Simulation summary

rVV10 gives ordered AlSe0.5S0.5 [P3m1, #156] a volume of 23.9 Å³ per atom.

MS-PBEl predicts that W2AuPd3 [Pmm2, #25] has a volume of 15.0 Å³ per atom.

r2SCAN meta-GGA gives La2YMgC [P4/mmm, #123] a volume of 28.3 Å³ per atom.

SevenNet-l3i5 (machine-learned potential) gives TiGeSi [F222] a volume of 15.0 Å³ per atom.

r2SCAN+rVV10 gives CaCoOS [P63mc, #186] a volume of 16.4 Å³ per atom.

r2SCAN+rVV10 predicts that MoSn2S4Se2 [C2/m, #12] has a volume of 22.9 Å³ per atom.

r2SCAN+rVV10 gives Pd3Au3Te8 [R-3m, #166] a volume of 26.6 Å³ per atom.

r2SCAN meta-GGA predicts that Cs3La3Te5S [Cm] has a volume of 42.2 Å³ per atom.

r2SCAN meta-GGA gives Ba6Mn2N6O [R-3, #148] a volume of 20.9 Å³ per atom.

r2SCAN meta-GGA predicts that Ga3In3P2Sb4 [Cm] (-1.5% biaxial strain in the (001) plane) has a volume of 28.1 Å³ per atom.

r2SCAN meta-GGA gives RbZn2BO3Cl2 [R32] (at 3 GPa) a volume of 19.7 Å³ per atom.

r2SCAN meta-GGA predicts that Al2Hf5N3 [R-3m] has a volume of 14.8 Å³ per atom.